At the r2SCAN+SOC level, anti-K2NiF4-type Ba4As2O (remark: The undoped crystal's own electrons and holes change the coefficient by 10 μV/K or more up to 10¹⁸ per cm³ at 900 K, and the second set's often at heavier doping and lower temperature too. Those values hang on the gap, and on giving electrons and holes the same relaxation time. r2SCAN usually makes a gap too narrow. HSE06 gives these bands a gap of 1.13 eV) shows an undoped electrical conductivity over relaxation time at 600 K of 0.00060 ×10¹⁸ per Ω m s and an undoped electrical conductivity over relaxation time at 900 K of 0.022 ×10¹⁸ per Ω m s. According to r²SCAN, ordered In0.3Ga0.7 (C2/m, monoclinic) has a second-order elastic constant C44 of 5.9 GPa, a second-order elastic constant C55 of 2.7 GPa, a second-order elastic constant C66 of 20.4 GPa, a second-order elastic constant C15 of 0.1 GPa, a second-order elastic constant C25 of -4.0 GPa and a second-order elastic constant C35 of 7.2 GPa. At the HSE level, a (11-20) slab of ZrTi2CrN4 (R3m, rhombohedral) (7.6 Å film) shows a WF of 3.0 eV. At the r²SCAN level, CrV2Ti (P4/mmm, tetragonal) shows a R at λ = 450 nm of 53 %, a R at λ = 550 nm of 52 %, a R at λ = 633 nm of 48 % and a R at λ = 650 nm of 48 %. At the r²SCAN level, RuPdAg2F8 (P-1, triclinic) shows an avg. on-site spring constant k of Ag of 58 N/m, an avg. on-site spring constant k of Pd of 326 N/m, an avg. on-site spring constant k of Ru of 660 N/m and an avg. on-site spring constant k of F of 126 N/m. According to r²SCAN, IrSb2 (Pnnm, orthorhombic) has a modulus of rigidity (G) of 60.1 GPa, an elastic modulus (E) of 156 GPa, a Poisson coefficient of 0.29, a density ρ of 10.6 g/cm^3, a bulk modulus B of 122 GPa and a universal anisotropy index (5G_V/G_R + K_V/K_R − 6) of 2.7. In experiments on IrSb2 (P21/c), the density is 10.98 g/cm³ (300 K). At the r²SCAN level, GaPd2 (P63/mmc, hexagonal) shows a modulus of rigidity (G) of 28.2 GPa, an elastic modulus (E) of 80.2 GPa, a Poisson coefficient of 0.42, a density ρ of 10.7 g/cm^3, a bulk modulus B of 168 GPa and a universal anisotropy index (5G_V/G_R + K_V/K_R − 6) of 3.9. According to MACE-MPA-0 (machine-learned potential), HfScMg (P4/nmm, tetragonal) has a modulus of rigidity (Hill average) of 33.16 GPa, a polycrystalline Young's modulus (Hill) of 82.25 GPa, a stiffness matrix element C11 of 118.4 GPa, a stiffness matrix element C12 of 9.58 GPa, a stiffness matrix element C13 of 39.66 GPa and a stiffness matrix element C33 of 65.56 GPa. According to r2SCAN+U, FeLiSi2O6 pyroxene (P21/c, monoclinic) has a m_e* along c of 10 mₑ. According to PBEsol+DMFT, MoTaSSe3 (P3m1, trigonal) has a long-time d-shell moment in the paramagnet (maximum over sites) of 0.047 μ_B and a maximum equal-time d-shell moment of 1.761 μ_B. At the r2SCAN+rVV10 level, ZrInKCl6 (P-31c, trigonal) shows a density-of-states mass of conduction electrons of 3.5 mₑ, an effective density of states for electrons at room temperature of 1.6e+20 cm⁻³, a CB1–CB2 separation of 0.10 eV, a hole eff. mass of 0.87 mₑ, a density-of-states mass m_d* for holes of 0.84 mₑ and a 300 K effective density of valence-band states N_V of 1.9e+19 cm⁻³. According to r²SCAN, BaIrSn2 (Cmcm) has a formation energy of -0.6 eV atom⁻¹. According to r²SCAN, CuPtLa2Si4 (Amm2, orthorhombic) has a bulk elastic modulus of 110 GPa. According to r2SCAN+rVV10, VS2Cl2 (C2/m) has an EFG tensor eigenvalue V_zz for V of 5.59 ×10²¹ V/m², a η of the EFG at V of 0.06, a magnitude of e²qQ/h at the V site of 7.03 MHz, a highest V NQR frequency of 1.51 MHz, an EFG tensor eigenvalue V_zz for Cl of -12.5 ×10²¹ V/m² and a η of the EFG at Cl of 0.84. According to r2SCAN+rVV10, NpAsTe (P21/m, monoclinic) has a DOS-weighted average of E − E_F over occupied As 4p states of -2.82 eV, an occupation n_5s per Te atom of 1.6, a DOS-weighted average of E − E_F over occupied Te 5s states of -10.92 eV, an occupation n_5p per Te atom of 4.2 and a DOS-weighted average of E − E_F over occupied Te 5p states of -2.59 eV. At the r2SCAN+U level, Mo2Dy2O7 (I41/a, tetragonal) shows a hole effective mass m_h* in the (001) plane of 1.5 mₑ and a m_h* (∥ c) of 4.8 mₑ. According to r2SCAN+rVV10, C6H2KN3O7 (P21/m) has a ratio of bulk to shear moduli (K/G) of 3.42, a speed of longitudinal sound waves of 3.87 km/s, a transverse speed of sound of 1.77 km/s, an average sound velocity of 2.00 km/s, a θ_Debye of 267 K and a minimum lattice thermal conductivity of 0.83 W/(m·K). According to HSE, NiPdGeSi (Pmn21, orthorhombic) (remark: doubtful) has a mean density of states in a window of roughly ±0.2 eV centred on E_F of 0.241 states/eV per atom. According to r²SCAN, TiFe2Ge (P4/mmm, tetragonal) has a ratio of absorption cross-section to particle volume for a small sphere suspended in water at wavelengths of 400 to 700 nm of 15 μm²/μm³ and a ratio of absorption cross-section to particle volume for a small sphere suspended in water at wavelengths of 700 to 1350 nm of 5.1 μm²/μm³. According to vdW-DF2, a (1 1 0) slab of Zr3GeO (Cmcm, orthorhombic) (13.4 Å film) has a mean density of states in a window of roughly ±0.2 eV centred on E_F of 0.691 states/eV per atom. At the r2SCAN+rVV10 shifted to the HSE06 gap level, C15H15FN2O3 (P-1, triclinic) shows a direct absorption edge (α = 1 μm⁻¹) of 4.27 eV, a computed excess of the optical onset over the energy gap of 0.05 eV, a direct absorption edge (α = 10 μm⁻¹) of 4.44 eV, an α_dir(589 nm) of 0.00 per μm and an ideal PCE at 0.5 μm absorber thickness (direct transitions only) of 0.0 %. At the r²SCAN level, ordered MgIn0.2Ga0.8 (P4/mmm, tetragonal) shows an unscreened plasma frequency of 9.28 eV, an rms band velocity at the Fermi level of 13.7 ×10⁵ m/s, a λ × ρ_0 of 8.23 ×10⁻¹⁶ Ω m², a min. plasma freq. of 9.11 eV, a largest principal value of ω_p of 9.36 eV and a product of bulk resistivity and mean free path (ρ_0λ) along the optimal axis of 8.17 ×10⁻¹⁶ Ω m². At the r²SCAN level, Sn2AuLa2 (C2/m, monoclinic) shows a second-order elastic constant C46 of 1.1 GPa. According to r2SCAN+rVV10, cubic tripotassium antimonide has a d_NN(K–K) of 3.63 Å and a nearest-neighbour K–Sb distance of 3.63 Å. According to GGA-PBEsol, LiBSe2 (I-42d) has a computed E_g of 1.8 eV. At the r2SCAN+SOC level, holes in HfPN3 (C2/c, monoclinic) shows a max. power factor/τ (T = 300 K) of 6.5 ×10¹⁰ W/(m K² s), a max. power factor/τ (T = 600 K) of 18 ×10¹⁰ W/(m K² s) and a max. power factor/τ (T = 900 K) of 28 ×10¹⁰ W/(m K² s). According to GGA-PBEsol, CdNi3 (I4/mmm, tetragonal) has a magnetization M of 0.2 Bohr magnetons per atom. At the r²SCAN level, TaRh2Pt4 (C2/m) shows an ε_1 at 633 nm of -13 and an Im(ε) at 633 nm of 32. According to r2SCAN+rVV10, La8SiSb5 (I-4, tetragonal) has a nearest-neighbour La–Si distance of 3.06 Å and a nearest-neighbour La–Sb distance of 3.21 Å. At the r²SCAN level, AlGa8 (P-1, triclinic) shows a bulk resistivity times mean free path along the axis where the product is largest of 9.63 ×10⁻¹⁶ Ω m². At the HSE level, Sn3IrLa (I4mm, tetragonal) shows a lowest q = 0 optical phonon frequency ν_opt (minus sign if imaginary) of 64.92 cm-1. At the r²SCAN level, FeCoNi6 (P4/mmm) shows a bandwidth of hyperbolic dispersion of 0.00 eV and a mean imaginary part of the interband dielectric function from 800 to 2500 nm of 35.